Formula; Symmetry; System; Functional; Result
lithium strontium iron fluoride (LiSrFeF6); P21/c; -; r2SCAN+U; "3d orbital population per Fe atom (occupied states) 5.5; Fe 3d-band center vs. VBM (occupied states) -4.92 eV; 2p orbital population per F atom (occupied states) 5.7; F 2p-band center vs. VBM (occupied states) -2.01 eV"
titanium gallium silicide (Ti2GaSi3); Amm2; -; phonons alone in r2SCAN, at 300 K; "r2SCAN electron mean free path at room temperature, including any spin-orbit correction 12.3 nm; phonon-limited electrical resistivity at room temperature 18.52 μΩ-cm"
CaPbSe2; P4/mmm; on the lattice of SrPbSe2; DFT-HSE06; calculated electronic band gap 1.33 eV
zinc tantalum molybdenum oxide (Zn2TaMoO6); P21/m; -; r2SCAN+U; "fractional change in magnetic moment per fractional change in volume 0.20; bulk modulus −V(∂P/∂V) 198 GPa"
hafnium zirconium oxide (HfZrO4); I-4m2; -; TASK; calculated electronic band gap 5.34 eV
Cs2Mg(H2P2O7)2·2H2O; P-1; -; DFT-r2SCAN; "electron mass 22° off the [111] direction 0.50 m0; m_e* at 14° from the ab-plane normal 0.51 m0; electron mass 19° off the [1−10] direction 0.53 m0"
thallium bismuth oxide (TlBi2O6); P42/mnm; -; DFT-HSE06; calculated electronic band gap 0.00 eV
PuLaH2I4; P-6m2; -; r2SCAN+rVV10; "magnitude of the Pu spin magnetic moment with spin-orbit coupling 4.28 μ_B; total spin mag. moment incl. SO coupling 4.85 μB per formula unit"